DFT results

Q: What does r2SCAN+rVV10 give for Ba2 O8 Te3 (C2/c, monoclinic)?
A: The average electron effective mass is 3.00 mₑ.

Task: estimate the DFT (r2SCAN) result for the (013) surface of Ba2Rh2Pb (Immm).
Answer: E_surf 0.60 J/m²

Task: estimate the hybrid DFT (HSE06) result for the (001) surface of MgCdTe2 (Amm2) (ending in half a plane of Mg over 2 Te, from the bulk band edges).
Answer: surface EA 2.72 eV

Task: estimate the DFT (PBE) result for rock-salt EuSe (Fm-3m).
Answer: formation enthalpy -2.05 eV per atom
Experimentally, it has a formation enthalpy of -450.4 kJ/mol (298 K).